Computed values

| Compound | Space group | Theory | Result |
|---|---|---|---|
| CdRhTe | F-43m | WC | cell volume (12 atoms) 252.9 Å³ |
| Hf3Zn | P4/mmm | DFT (LDA) | volume of the conventional unit cell (4 atoms) 75.62 Å³ |
| SiC | P63mc | DFT-PBEsol | unit cell volume (Z = 16) 330.6 Å³ |
| ScRhGe | P-62m | r²SCAN+rVV10 | unit cell volume 146.2 Å³; number of formula units Z 3 |
| FeIn11Mo12O48 | Cmmm | r²SCAN+U | cell volume (144 atoms) 1721 Å³ |
| Y2S2Te | Immm | DFT (r2SCAN) | unit cell volume (10 atoms) 303.0 Å³; volume per atom 30.30 Å³ |
| La3YZn3Ga | R3m | PET-OMat-S (machine-learned potential) | volume of the unit cell (hexagonal axes, Z = 3) 618.1 Å³ |
| HfGeO4 | I-4m2 | MACE-MPA-0 (machine-learned potential) | cell volume (Z = 2) 151.4 Å³ |
| SrNi2Cr2O8 | P1 | PBE+U | unit cell volume 159.2 Å³; number of formula units Z 1 |
| Ga5AlAs3Sb3 | R3 | PET-OMat-S (machine-learned potential) | conventional cell volume (hexagonal axes, Z = 3) 971.1 Å³ |
| NbTiSi | I4/mmm | mBEEF | unit cell volume (12 atoms) 186.5 Å³ |
| Fe3SeO6 | R3 | DFT-PBEsol | volume of the unit cell (hexagonal axes, Z = 3) 318.7 Å³; volume per atom 10.62 Å³ |
| Nb8Cr | I4/mmm | DFT-PBEsol | conventional cell volume (18 atoms) 302.8 Å³ |
| PbO | P63/mmc | r²SCAN+SOC | unit cell volume 69.49 Å³; number of atoms in the cell 4 |
| MgPd5Te | P4/mmm | MS-B86bl | volume of the conventional unit cell 117.5 Å³; number of atoms in the cell 7 |
| chalcopyrite TlCuSe2 | - | AM05 | unit cell volume 406.4 Å³; number of atoms in the cell 16 |
| In5BN6 | P3m1 | DFT-PBEsol | cell volume (Z = 1) 167.0 Å³; volume per atom 13.91 Å³ |
| C15 NaAu2 | - | SevenNet-0 (machine-learned potential) | unit cell volume (Z = 8) 504.0 Å³ |
| Hg3Cd3SSe5 | P3m1 | DFT (r2SCAN) | conventional cell volume 344.7 Å³; number of atoms in the cell 12; volume per atom 28.73 Å³ |
| SrSeO4 | P21/c | r²SCAN+rVV10 | conventional cell volume 343.0 Å³; number of formula units Z 4 |
| MnGaGe | P4/nmm | DFT-PBE | unit cell volume (Z = 2) 91.30 Å³ |
| NbRu5 | Cmmm | r²SCAN+rVV10 | unit cell volume 169.9 Å³; number of formula units Z 2; volume per atom 14.16 Å³ |
| ZnCd2S3 | P-3m1 | LDA+U | cell volume V (6 atoms) 106.9 Å³; volume per atom 17.82 Å³ |
| HfTa3SiC2 | Cmcm | DFT-PBEsol | unit cell volume (Z = 4) 382.3 Å³ |